Simulation summary

| compound | symmetry | theory | result |
|---|---|---|---|
| CGe2Pb2Si3 | C2 | DFT-r2SCAN | unit cell volume 350.5 Å³; number of formula units Z 2 |
| Pd6AuIn8 | #148 | DFT-r2SCAN | volume of the unit cell (hexagonal axes, 45 atoms) 891.4 Å³ |
| Ge2SeTe | R-3m | DFT-PBEsol | volume of the unit cell (hexagonal axes) 282.9 Å³; number of formula units Z 3 |
| Pb3SeTe2 | #164 | PET-OMat-S (machine-learned potential) | cell volume (6 atoms) 201.2 Å³ |
| KMgZrF7 | #63 | DFT-r2SCAN | conventional cell volume 549.6 Å³; number of formula units Z 4 |
| tetragonal Mo5Si3 | I4/mcm | DFT-r2SCAN | conventional cell volume (32 atoms) 455.0 Å³ |
| CaAl2O4 | P21/m | DFT-HSE06 | unit-cell volume 150.4 Å³; number of formula units Z 2 |
| SrNaInHg | #129 | DFT-PBEsol | volume of the conventional unit cell 225.9 Å³; number of atoms in the cell 8 |